Calculated properties

When Ho4Ir7Ge6 in Im-3m is calculated with DFT-r2SCAN, the Ge 4p PDOS per atom integrated over occupied states is 2.9 and the barycentre of the filled part of the Ge 4p band referenced to the Fermi energy is -3.80 eV.
When Zr3SnO8 in P-43m is calculated with DFT-r2SCAN, the O 2p PDOS per atom integrated over occupied states is 5.0 and the occupied O 2p band center relative to the valence band maximum is -2.12 eV.
We ran DFT-r2SCAN on monoclinic Cs₃BSe₃O₁₂ in P2₁/c and found that its O 2p PDOS per atom integrated over occupied states is 4.9 and its occupied O 2p band center relative to the valence band maximum is -2.34 eV.
We ran r2SCAN+rVV10 on rhombohedral KInH in R3̄m and found that its H 1s PDOS per atom integrated over occupied states is 1.3 and its barycentre of the filled part of the H 1s band referenced to the Fermi energy is -4.35 eV.
We ran DFT-r2SCAN on tetragonal La₃Ge₆N₁₁ in P4bm and found that its La 5d PDOS per atom integrated over occupied states is 1.3, its occupied La 5d band center relative to the valence band maximum is -2.16 eV, its La 4f PDOS per atom integrated over occupied states is 0.2, its occupied La 4f band center relative to the valence band maximum is -1.41 eV, its Ge 4s PDOS per atom integrated over occupied states is 0.8 and its occupied Ge 4s band center relative to the valence band maximum is -9.65 eV.
When trigonal U₂PH₂Se in P3̄m1 is calculated with DFT-r2SCAN, the U 6d PDOS per atom integrated over occupied states is 2.4, the U 5f PDOS per atom integrated over occupied states is 3.0, the barycentre of the filled part of the U 5f band referenced to the Fermi energy is -0.90 eV, the P 3p PDOS per atom integrated over occupied states is 3.5, the barycentre of the filled part of the P 3p band referenced to the Fermi energy is -2.75 eV and the H 1s PDOS per atom integrated over occupied states is 1.0.
When ZnZr(SO4)3 in R3c is calculated with DFT-r2SCAN, the O 2p PDOS per atom integrated over occupied states is 4.9 and the occupied O 2p band center relative to the valence band maximum is -3.04 eV.
When triclinic BaCu₂V₂O₈ in P1̄ is calculated with r2SCAN+U, the Ba 5p PDOS per atom integrated over occupied states is 5.9, the occupied Ba 5p band center relative to the valence band maximum is -10.70 eV, the Cu 3d PDOS per atom integrated over occupied states is 9.1, the occupied Cu 3d band center relative to the valence band maximum is -3.30 eV, the V 3d PDOS per atom integrated over occupied states is 3.0 and the occupied V 3d band center relative to the valence band maximum is -3.33 eV.
When orthorhombic Pd₂PtGa in Fmmm is calculated with DFT-r2SCAN, the Pd 4d PDOS per atom integrated over occupied states is 9.3, the barycentre of the filled part of the Pd 4d band referenced to the Fermi energy is -2.87 eV, the Pt 5d PDOS per atom integrated over occupied states is 9.0, the barycentre of the filled part of the Pt 5d band referenced to the Fermi energy is -3.15 eV, the Ga 4s PDOS per atom integrated over occupied states is 1.2 and the barycentre of the filled part of the Ga 4s band referenced to the Fermi energy is -7.04 eV.
When monoclinic Pb₂ZnO₂Br₂ in C2/m is calculated with r2SCAN+rVV10, the O 2p PDOS per atom integrated over occupied states is 5.0, the occupied O 2p band center relative to the valence band maximum is -2.78 eV, the Br 4p PDOS per atom integrated over occupied states is 5.5 and the occupied Br 4p band center relative to the valence band maximum is -2.27 eV.
When tetragonal BaSrBr₂F₂ in P4mm is calculated with DFT-r2SCAN, the Ba 5p PDOS per atom integrated over occupied states is 6.0, the occupied Ba 5p band center relative to the valence band maximum is -10.37 eV, the Br 4p PDOS per atom integrated over occupied states is 5.8, the occupied Br 4p band center relative to the valence band maximum is -0.79 eV, the F 2p PDOS per atom integrated over occupied states is 5.8 and the occupied F 2p band center relative to the valence band maximum is -2.98 eV.
When orthorhombic TbIrGe in Pnma is calculated with DFT-r2SCAN, the Tb 5d PDOS per atom integrated over occupied states is 2.2, the barycentre of the filled part of the Tb 5d band referenced to the Fermi energy is -2.75 eV, the Ir 5d PDOS per atom integrated over occupied states is 8.0, the barycentre of the filled part of the Ir 5d band referenced to the Fermi energy is -2.88 eV, the Ge 4s PDOS per atom integrated over occupied states is 1.3 and the barycentre of the filled part of the Ge 4s band referenced to the Fermi energy is -9.43 eV.
We ran DFT-r2SCAN on orthorhombic ZrPtGa₂ in Cmcm and found that its Ga 4p PDOS per atom integrated over occupied states is 2.3 and its barycentre of the filled part of the Ga 4p band referenced to the Fermi energy is -4.13 eV.
We ran DFT-r2SCAN on Ta4W3Mn in P4/mmm and found that its Ta 5d PDOS per atom integrated over occupied states is 4.0, its barycentre of the filled part of the Ta 5d band referenced to the Fermi energy is -2.28 eV, its W 5d PDOS per atom integrated over occupied states is 5.0, its barycentre of the filled part of the W 5d band referenced to the Fermi energy is -2.13 eV, its Mn 3d PDOS per atom integrated over occupied states is 5.9 and its barycentre of the filled part of the Mn 3d band referenced to the Fermi energy is -1.59 eV.
We ran r2SCAN+rVV10 on monoclinic Rb₂BaCd₂Se₄ in C2/m and found that its Se 4p PDOS per atom integrated over occupied states is 5.3 and its occupied Se 4p band center relative to the valence band maximum is -1.52 eV.
When monoclinic NaNbOCl₄ in C2 is calculated with r2SCAN+rVV10, the Nb 4d PDOS per atom integrated over occupied states is 2.8, the occupied Nb 4d band center relative to the valence band maximum is -3.05 eV, the O 2p PDOS per atom integrated over occupied states is 4.7, the occupied O 2p band center relative to the valence band maximum is -2.73 eV, the Cl 3p PDOS per atom integrated over occupied states is 5.4 and the occupied Cl 3p band center relative to the valence band maximum is -1.36 eV.
We ran DFT-r2SCAN on tetragonal Ba₃Dy₂O₅Cl₂ in I4/mmm and found that its Ba 5p PDOS per atom integrated over occupied states is 5.9, its occupied Ba 5p band center relative to the valence band maximum is -11.31 eV, its Dy 5d PDOS per atom integrated over occupied states is 1.4, its occupied Dy 5d band center relative to the valence band maximum is -1.94 eV, its O 2p PDOS per atom integrated over occupied states is 5.1 and its occupied O 2p band center relative to the valence band maximum is -1.25 eV.
When rhombohedral ScAu₃Al₇ in R3̄c is calculated with DFT-r2SCAN, the Sc 3d PDOS per atom integrated over occupied states is 1.9, the barycentre of the filled part of the Sc 3d band referenced to the Fermi energy is -1.74 eV, the Au 5d PDOS per atom integrated over occupied states is 9.5, the barycentre of the filled part of the Au 5d band referenced to the Fermi energy is -6.24 eV, the Al 3p PDOS per atom integrated over occupied states is 2.3 and the barycentre of the filled part of the Al 3p band referenced to the Fermi energy is -3.95 eV.
When orthorhombic Tl₂AlF₅ in Cmcm is calculated with DFT-r2SCAN, the Tl 6s PDOS per atom integrated over occupied states is 1.8, the occupied Tl 6s band center relative to the valence band maximum is -1.84 eV, the Tl 6p PDOS per atom integrated over occupied states is 0.4, the occupied Tl 6p band center relative to the valence band maximum is -3.03 eV, the Al 3p PDOS per atom integrated over occupied states is 0.6 and the occupied Al 3p band center relative to the valence band maximum is -4.49 eV.
When orthorhombic Ti₆PtC₄ in Cmcm is calculated with DFT-r2SCAN, the Ti 3d PDOS per atom integrated over occupied states is 2.8, the barycentre of the filled part of the Ti 3d band referenced to the Fermi energy is -2.65 eV, the Pt 5d PDOS per atom integrated over occupied states is 8.8, the barycentre of the filled part of the Pt 5d band referenced to the Fermi energy is -4.26 eV, the C 2p PDOS per atom integrated over occupied states is 3.4 and the barycentre of the filled part of the C 2p band referenced to the Fermi energy is -3.16 eV.
When orthorhombic Cr₂MnAuN in Pmm2 is calculated with DFT-r2SCAN, the N 2p PDOS per atom integrated over occupied states is 4.3 and the barycentre of the filled part of the N 2p band referenced to the Fermi energy is -5.62 eV.
We ran DFT-r2SCAN on hexagonal CsGaGeO₄ in P6₃ and found that its Cs 5p PDOS per atom integrated over occupied states is 5.9, its occupied Cs 5p band center relative to the valence band maximum is -5.67 eV, its Ga 4s PDOS per atom integrated over occupied states is 0.4, its occupied Ga 4s band center relative to the valence band maximum is -5.95 eV, its Ga 4p PDOS per atom integrated over occupied states is 0.8 and its occupied Ga 4p band center relative to the valence band maximum is -3.36 eV.
When rhombohedral CaCu₃V₄O₁₂ in R3̄ is calculated with r2SCAN+U, the Cu 3d PDOS per atom integrated over occupied states is 9.3, the barycentre of the filled part of the Cu 3d band referenced to the Fermi energy is -2.37 eV, the V 3d PDOS per atom integrated over occupied states is 2.9, the barycentre of the filled part of the V 3d band referenced to the Fermi energy is -3.79 eV, the O 2p PDOS per atom integrated over occupied states is 5.0 and the barycentre of the filled part of the O 2p band referenced to the Fermi energy is -4.23 eV.
We ran DFT-r2SCAN on tetragonal ytterbium nickel borocarbide in I4/mmm and found that its Yb 5d PDOS per atom integrated over occupied states is 1.8, its Yb 4f PDOS per atom integrated over occupied states is 13.6, its barycentre of the filled part of the Yb 4f band referenced to the Fermi energy is -0.38 eV, its Ni 3d PDOS per atom integrated over occupied states is 8.7, its barycentre of the filled part of the Ni 3d band referenced to the Fermi energy is -2.50 eV and its B 2p PDOS per atom integrated over occupied states is 2.6.
We ran r2SCAN+rVV10 on RbGa(NH2)4 in P4/n and found that its Rb 4p PDOS per atom integrated over occupied states is 6.0, its occupied Rb 4p band center relative to the valence band maximum is -9.95 eV, its Ga 4s PDOS per atom integrated over occupied states is 0.8, its occupied Ga 4s band center relative to the valence band maximum is -7.38 eV, its Ga 4p PDOS per atom integrated over occupied states is 1.1 and its occupied Ga 4p band center relative to the valence band maximum is -3.01 eV.
We ran r2SCAN+rVV10 on CsTlGeOSe2 in C2/m and found that its Ge 4s PDOS per atom integrated over occupied states is 1.0, its occupied Ge 4s band center relative to the valence band maximum is -8.73 eV, its Ge 4p PDOS per atom integrated over occupied states is 1.3, its occupied Ge 4p band center relative to the valence band maximum is -4.07 eV, its O 2p PDOS per atom integrated over occupied states is 5.0 and its occupied O 2p band center relative to the valence band maximum is -3.81 eV.
When monoclinic AgInAl₄Se₈ in C2 is calculated with r2SCAN+rVV10, the Se 4p PDOS per atom integrated over occupied states is 4.6 and the occupied Se 4p band center relative to the valence band maximum is -2.66 eV.
We ran DFT-r2SCAN on monoclinic Ni₂Au₂Zn₃ in C2/m and found that its Ni 3d PDOS per atom integrated over occupied states is 9.0, its barycentre of the filled part of the Ni 3d band referenced to the Fermi energy is -1.36 eV, its Au 5d PDOS per atom integrated over occupied states is 9.8, its barycentre of the filled part of the Au 5d band referenced to the Fermi energy is -5.22 eV, its Zn 3d PDOS per atom integrated over occupied states is 10 and its barycentre of the filled part of the Zn 3d band referenced to the Fermi energy is -7.65 eV.
When tetragonal CrGeRuO₆ in P4₂nm is calculated with r2SCAN+U, the Cr 3d PDOS per atom integrated over occupied states is 4.0, the occupied Cr 3d band center relative to the valence band maximum is -2.61 eV, the Ge 4s PDOS per atom integrated over occupied states is 0.6, the occupied Ge 4s band center relative to the valence band maximum is -8.60 eV, the Ge 4p PDOS per atom integrated over occupied states is 0.9 and the occupied Ge 4p band center relative to the valence band maximum is -5.91 eV.
We ran DFT-r2SCAN on B2 HfPd and found that its Hf 5d PDOS per atom integrated over occupied states is 2.9, its barycentre of the filled part of the Hf 5d band referenced to the Fermi energy is -2.75 eV, its Pd 4d PDOS per atom integrated over occupied states is 9.1 and its barycentre of the filled part of the Pd 4d band referenced to the Fermi energy is -4.06 eV.
When monoclinic NaEuAs₂O₇ in C2 is calculated with DFT-r2SCAN, the As 4p PDOS per atom integrated over occupied states is 1.2, the occupied As 4p band center relative to the valence band maximum is -4.84 eV, the O 2p PDOS per atom integrated over occupied states is 4.9 and the occupied O 2p band center relative to the valence band maximum is -2.48 eV.
We ran r2SCAN+rVV10 on Be(NO3)2·4H2O in I-42d and found that its N 2p PDOS per atom integrated over occupied states is 1.8, its occupied N 2p band center relative to the valence band maximum is -7.55 eV, its H 1s PDOS per atom integrated over occupied states is 0.4, its occupied H 1s band center relative to the valence band maximum is -7.44 eV, its O 2p PDOS per atom integrated over occupied states is 4.7 and its occupied O 2p band center relative to the valence band maximum is -3.63 eV.